copper(II) molybdate in P4₂/m
functional: r2SCAN+U
conventional cell volume: 271.7 Å³
number of formula units Z: 2
volume per atom: 22.64 Å³

Fe₂(CH₄N₂S)₂(NO)₄(S₂O₃) in P-1
functional: r2SCAN+rVV10
conventional cell volume: 765.7 Å³
number of atoms in the cell: 62

ScWC₂ in R-3m
functional: r2SCAN meta-GGA
conventional cell volume (hexagonal axes): 133.2 Å³
number of atoms in the cell: 12

La₃Co₅HfO₁₄ in P1
functional: PBE+U
conventional cell volume: 310.5 Å³
number of formula units Z: 1

PbSn₂SSe₂ in P3m1
functional: vdW-DF-cx
conventional cell volume (Z = 1): 162.7 Å³

ZnO in F-43m
functional: HSE06 hybrid DFT
conventional cell volume: 95.44 Å³
number of formula units Z: 4
volume per atom: 11.93 Å³

ordered W₀.₅Mo₀.₅Se₂ in P-6m2
functional: rev-vdW-DF2
conventional cell volume (6 atoms): 125.3 Å³

bismuth tribromide in R-3c
functional: r2SCAN+D4
conventional cell volume (hexagonal axes): 811.2 Å³
number of atoms in the cell: 24